{"compound": "amorphous Si71H29 at 2.056 g/cm³", "method": "r2SCAN+rVV10", "remark": "a learned potential made the glass", "elastic modulus (E) [GPa]": 76.818, "average atomic coordination": 4.009, "mean bond length [angstrom]": 2.336, "formation energy relative to the pure elements [eV/atom]": 0.204, "p [GPa]": 2.227}
{"compound": "B0.549C0.451:H glass (18 at.% H, mass density 2.397 g cm⁻³)", "method": "r2SCAN+rVV10", "remark": "a learned potential made the glass", "elastic modulus (E) [GPa]": 325.014, "average atomic coordination": 4.475, "mean bond length [angstrom]": 1.645, "formation energy relative to the pure elements [eV/atom]": 0.306, "p [GPa]": 10.749}